Computed values

CsHgPd2F8 (P-1) by r2SCAN -> Pd local moment 0.30 μ_B
Cr3Am(BO3)4 (C2) by r²SCAN+U -> Am local moment 5.49 μ_B
Tl2CoCr2Se6 (C2/m) by r2SCAN -> Co local moment 0.09 μ_B, Cr local moment 2.86 μ_B
ScFe4Ga8 (I4/mmm) by r2SCAN -> Sc local moment -0.12 μ_B, Fe local moment 2.27 μ_B
Ba2Sr3As3 (P63/mcm) by r²SCAN+rVV10 -> Sr local moment 0.05 μ_B
AgMgNiCl6 (C2/c) by r²SCAN+U -> Ag local moment -0.34 μ_B, Ni local moment 1.61 μ_B
PuZrF6 (Fm-3m) by r2SCAN -> Pu local moment 4.99 μ_B, Zr local moment 0.14 μ_B
MnCoRhSb (F-43m) by r2SCAN -> Mn local moment 3.88 μ_B, Co local moment 1.61 μ_B, Rh local moment 0.53 μ_B
Rb2Np2PuTe6 (C2/m) by r²SCAN+rVV10 -> Np local moment 3.63 μ_B, Pu local moment 4.90 μ_B
Cr2TiTe4 (C2/m) by r²SCAN+rVV10 -> Cr local moment 3.38 μ_B, Ti local moment 1.17 μ_B
RbCuIrBr6 (C2) by r²SCAN+rVV10 -> Cu local moment 0.48 μ_B, Ir local moment 0.09 μ_B
K4Ce3PaS8 (R-3m) by r²SCAN+rVV10 -> Ce local moment 1.06 μ_B, Pa local moment 1.14 μ_B